| Crystal | Space group | Method | E above hull [meV/atom] | Cohesion energy [eV per atom] | Mass density [g cm⁻³] | SOC-corrected formation energy [eV per atom] |
|---|---|---|---|---|---|---|
| rhombohedral CsSbO$_3$ | R$\bar{3}$, no. 148 | r2SCAN+rVV10 | 0.0 | 4.19 | 5.43 | -1.758 |